When LaPaN2Te [I4mm] (at 300 K) is calculated with r2SCAN, the median phonon group velocity (heat-carrying modes, minimum-κ direction) is 1.8 km s⁻¹ and the median lifetime of the phonons responsible for heat conduction along the hardest heat-flow direction is 19 ps.